r2SCAN+rVV10 with HSE06 band edges predicts that GeSb₂Te₄ (0001) [R3̄m] grown on Ag₂BaS₂ (0001) [P3̄m1] has a valence offset (film less substrate) of 0.476 eV and a conduction offset (film less substrate) of -1.28 eV.
r2SCAN + SOC predicts that NbFe₅Al₄ (No. 123) has a magnetic anisotropy constant of 0.66 MJ/m³ and a magnetic anisotropy energy of 0.11 meV per magnetic atom.
r2SCAN+rVV10 shifted to the HSE06 gap predicts that Rb2HoGaI6 (R-3) has a refractive index at 589 nm (across c) of 2.17 and a refractive index at 589 nm (along c) of 2.12.
DFT (r2SCAN) gives ordered Ga₀.₃₇₅Al₀.₆₂₅As (No. 8) (+1.5% strain applied along the [001] axis) a lattice constant a of 13.92 Å, a lattice constant b of 7.990 Å, a lattice constant c of 7.052 Å, a density of 4.255 g/cm³, a mean distance to the nearest neighbour of 2.458 Å and a shortest distance from Al to its first shell of neighbours of 2.453 Å.